formula; symmetry; case; method; remark; result
Hf2ZrTiO8; Pmm2; +3% uniaxial strain along [100], other dimensions held; DFT (PBE); doubtful; ΔE vs. the undeformed cell 11.14 meV atom⁻¹
Li₇Ba₂Pd; R3m, rhombohedral; -; DFT (PBEsol); -; "D_calc 2.69 g/cm3; DOS at the Fermi level 0.59 per eV per atom"